Simulation summary

BaB6 (space group Pm-3m) by r²SCAN+D4 => conventional cell volume 77.07 Å³, number of atoms in the cell 7
MgYCo3Cu (space group R3m) by DFT (PBEsol) => conventional cell volume (hexagonal axes, 18 atoms) 252.8 Å³
LaTiNi2Ge2 (space group P-3m1) by HSEsol+SOC => conventional cell volume 100.7 Å³, number of formula units Z 1, volume per atom 16.78 Å³
BaIn2Ga2 (space group I4/mmm) by MS1 => conventional cell volume 260.7 Å³, number of atoms in the cell 10